KNaTe (Pnma) by G₀W₀@r2SCAN (with r2SCAN's spin-orbit coupling added) → calculated smallest direct gap from G0W0 with spin-orbit coupling 3.71 eV, smallest vertical gap minus band gap by single-shot GW including spin-orbit effects 0.00 eV
Tl2SnSeS2 (C2/m) by G₀W₀@r2SCAN (with r2SCAN's spin-orbit coupling added) → calculated smallest direct gap from G0W0 with spin-orbit coupling 1.84 eV, smallest vertical gap minus band gap by single-shot GW including spin-orbit effects 0.11 eV
δ-K3AlF6 by G₀W₀@r2SCAN → calculated smallest direct gap from G0W0 with spin-orbit coupling 11.44 eV, smallest vertical gap minus band gap by single-shot GW including spin-orbit effects 0.00 eV
BaBS3 (P21/c) by G₀W₀@r2SCAN (with r2SCAN's spin-orbit coupling added) → calculated smallest direct gap from G0W0 with spin-orbit coupling 4.37 eV, smallest vertical gap minus band gap by single-shot GW including spin-orbit effects 0.07 eV
sillenite-type Bi12SiO20 by G₀W₀@r2SCAN (with r2SCAN's spin-orbit coupling added) → calculated smallest direct gap from G0W0 with spin-orbit coupling 3.77 eV, smallest vertical gap minus band gap by single-shot GW including spin-orbit effects 0.23 eV
BeGa2S4 (I-4) by G₀W₀@r2SCAN (with r2SCAN's spin-orbit coupling added) → calculated smallest direct gap from G0W0 with spin-orbit coupling 4.40 eV, smallest vertical gap minus band gap by single-shot GW including spin-orbit effects 0.00 eV
AlBO3 (C2/c) by G₀W₀@r2SCAN → calculated smallest direct gap from G0W0 with spin-orbit coupling 8.58 eV, smallest vertical gap minus band gap by single-shot GW including spin-orbit effects 0.00 eV